First-principles data

With DFT (r2SCAN), we obtain for AcCuF$_6$ [No. 166] (remark: not the ground state) a maximum local spin moment of 1.162 μB.

With DFT (r2SCAN), we obtain for LiAcPt$_2$Si$_2$ [No. 164] an interband imaginary permittivity ε″ at 0.5 eV of 24, an interband imaginary permittivity ε″ at 0.75 eV of 23, an interband imaginary permittivity ε″ at 1 eV of 34, an interband imaginary permittivity ε″ at 1.25 eV of 25, an interband imaginary permittivity ε″ at 1.5 eV of 12 and an interband imaginary permittivity ε″ at 2 eV of 13.

Calculations on CaAl2Si2-type BaCd$_2$As$_2$ with r²SCAN+rVV10 yield a bulk modulus B$_0$ of 53 GPa.

Calculations on ScInW$_2$O$_8$ [No. 164] with DFT-PBEsol yield an electron effective mass m* of 1.17 m0.

With DFT (r2SCAN), we obtain for MnRhPdGa [No. 119] a formation enthalpy of -0.65 eV/atom.

With r²SCAN+rVV10, we obtain for the (0001) surface of HgIn$_2$Te$_2$ [No. 166] a surface energy γ of 0.12 J/m².

With DFT (r2SCAN), we obtain for ScZrPd3 [C2/m] a R at λ = 450 nm of 43 %, a R at λ = 550 nm of 39 %, a R at λ = 633 nm of 45 % and a R at λ = 650 nm of 46 %.

With r²SCAN+U, we obtain for K$_2$LiPuCl$_5$ [No. 36] a K 3p electron count per atom (filled states) of 5.9, a centroid of the occupied K 3p PDOS (E$_{VBM}$ = 0) of -15.78 eV, a Pu 6d electron count per atom (filled states) of 1.0, a centroid of the occupied Pu 6d PDOS (E$_{VBM}$ = 0) of -6.12 eV, a Pu 5f electron count per atom (filled states) of 6.0 and a centroid of the occupied Pu 5f PDOS (E$_{VBM}$ = 0) of -0.51 eV.

Calculations on Ru$_2$Ge$_3$ [No. 60] with r²SCAN + SOC (remark: The undoped crystal's own electrons and holes change the coefficient by 10 μV/K or more up to 10¹⁸ per cm³ at 600 K and up to 10¹⁹ at 900 K, and the second set's often at heavier doping and lower temperature too. Those values hang on the gap, and on giving electrons and holes the same relaxation time. In the DFT code and without spin-orbit coupling, HSE06 gives these bands a gap of 0.87 eV) yield an intrinsic S$_{aa}$(300 K) of 696 uV/K, an intrinsic S$_{aa}$(600 K) of 356 uV/K, an intrinsic S$_{aa}$(900 K) of 240 uV/K, a Seebeck coefficient S$_b$ of the undoped material at room temperature of 900 uV/K, a Seebeck coefficient S$_b$ of the undoped material at 600 K of 482 uV/K and a Seebeck coefficient S$_b$ of the undoped material at 900 K of 341 uV/K.

Calculations on La$_3$S$_5$ [No. 193] with DFT (r2SCAN) yield an interband imaginary permittivity ε″ at 0.5 eV of 0.00, an interband imaginary permittivity ε″ at 0.75 eV of 0.00, an interband imaginary permittivity ε″ at 1 eV of 0.01, an interband imaginary permittivity ε″ at 1.25 eV of 0.10, an interband imaginary permittivity ε″ at 1.5 eV of 0.15 and an interband imaginary permittivity ε″ at 2 eV of 0.27.

With DFT (r2SCAN), we obtain for CrNiIr6 [P4/mmm] a chromium 3d density of states at the Fermi energy per eV per chromium atom of 0.61, a nickel 3d density of states at the Fermi energy per eV per nickel atom of 0.76 and an iridium 5d density of states at the Fermi energy per eV per iridium atom of 0.76.

Calculations on ScNi$_3$Zn$_9$ [No. 12] with DFT (r2SCAN) yield a R at λ = 450 nm of 56 %, a R at λ = 550 nm of 55 %, a R at λ = 633 nm of 57 % and a R at λ = 650 nm of 58 %.

With r²SCAN+rVV10, we obtain for CuSe$_6$F$_2$ [No. 2] a Cu-site V$_{zz}$ of -4.01 ×10²¹ V/m², a η$_Q$(Cu) of 0.61, a magnitude of the Cu quadrupole coupling constant of 21.3 MHz, a highest NQR transition frequency for Cu of 11.3 MHz, a F-site V$_{zz}$ of 11.3 ×10²¹ V/m² and a η$_Q$(F) of 0.21.

With DFT (r2SCAN), we obtain for ordered Zr$_{0.2}$Ti$_{0.8}$Rh [No. 123] an interband imaginary permittivity ε″ at 0.5 eV of 72, an interband imaginary permittivity ε″ at 0.75 eV of 60, an interband imaginary permittivity ε″ at 1 eV of 30, an interband imaginary permittivity ε″ at 1.25 eV of 22, an interband imaginary permittivity ε″ at 1.5 eV of 22 and an interband imaginary permittivity ε″ at 2 eV of 15.

Calculations on Sr-site Tb in SrAl$_2$Se$_4$ [No. 66] with hybrid DFT (HSE06) (remark: 4f levels left out) yield a donor level (+/0) above E$_v$ of 3.20 eV, a donor level (+/0) below E$_c$ of 0.89 eV, an acceptor level (0/−) above E$_v$ of 3.70 eV and an acceptor level (0/−) below E$_c$ of 0.40 eV.

With DFT (r2SCAN), we obtain for Ca$_3$Zn$_2$Al$_7$ [No. 166] a stiffness coefficient c$_{11}$ of 123 GPa, a stiffness coefficient c$_{12}$ of 29.4 GPa, a stiffness coefficient c$_{13}$ of 40.3 GPa, a stiffness coefficient c$_{33}$ of 127 GPa, a stiffness coefficient c$_{44}$ of 50.6 GPa and a stiffness coefficient c$_{14}$ of -1.4 GPa.

With DFT (r2SCAN), we obtain for Mg$_2$Pd$_5$Pt$_4$ [No. 2] a G of 62.7 GPa, an E of 168 GPa, a transverse contraction ratio of 0.34, a theoretical density of 13.5 g cm⁻³, a bulk modulus (K) of 178 GPa and an A$_U$ of 0.79.

With DFT (r2SCAN), we obtain for AgLi$_2$LaP$_2$ [No. 164] (uniaxial strain ε = +3% along [0001]) a mean atomic volume of 18.6 A^3/atom.

With DFT (r2SCAN), we obtain for SrMgPtGe$_2$ [No. 119] an electronic DOS in a window of about ±0.2 eV centered on the Fermi energy of 0.312 states/eV per atom.

With hybrid DFT (HSE06), we obtain for Te$_{20}$O$_{41}$ [No. 1] a calculated E$_g$ of 3.69 eV.

With hybrid DFT (HSE06), we obtain for the (10-1) surface of AgO [P21/c] (ending in O over 2 Ag, from the bulk band edges) a surface ionization energy of 6.20 eV.

With the study of adsorption in HSE06 (starting from r²SCAN's structures), we obtain for the (110) surface of KCuO [No. 139] an E$_{ads}$ of CO (HSE06) of -1.14 eV.

With r²SCAN + SOC, we obtain for p-type carriers in ordered Ba$_{0.5}$Sr$_{0.5}$O [No. 166] a S at carrier concentration 1e+18 cm⁻³ and T = 600 K of 885 uV/K, a S at carrier concentration 1e+19 cm⁻³ and T = 600 K of 687 uV/K, a S at carrier concentration 1e+20 cm⁻³ and T = 600 K of 490 uV/K and a S at carrier concentration 1e+21 cm⁻³ and T = 600 K of 298 uV/K.

Calculations on W$_3$P$_2$N [No. 190] with DFT-PBEsol yield a formation enthalpy of -0.17 eV/atom.